HSE06+D3 gives a nanosheet of ordered In0.5Ga0.5Se in Pmm2 (number of layers: 1) a cleavage energy of 0.19 J m-2. vdW-DF2 gives Lu4Pt4AlGa in C2/m (remark: doubtful: it includes the strain energy of another functional's geometry) a ΔH_f of -1.04 eV atom⁻¹. DFT (r2SCAN) gives the (101) surface of DyCr4Al8 in I4/mmm (ending in half a plane of Al over DyCr2Al2) a work function Φ of 4.01 eV. r²SCAN+SOC gives RbBiIF3 in C2/m a band gap E_g including spin-orbit coupling (r2SCAN) of 2.55 eV.